First-principles data

formula & symmetry & method & result \\
\hline
Sr2GaN2I & R-3m & r2SCAN+rVV10 & volume of the conventional unit cell (hexagonal axes) 454.5 Å³; number of formula units Z 3 \\
monoclinic Ba2SrSb2AsP3 & No. 8 & r2SCAN & unit cell volume 530.1 Å³; number of atoms in the cell 18 \\
Hf3Ta2RuN6 & P3m1 & r2SCAN & unit cell volume 134.1 Å³; number of formula units Z 1 \\
rock-salt indium phosphide & - & r2SCAN & cell volume V (8 atoms) 165.9 Å³; volume per atom 20.74 Å³ \\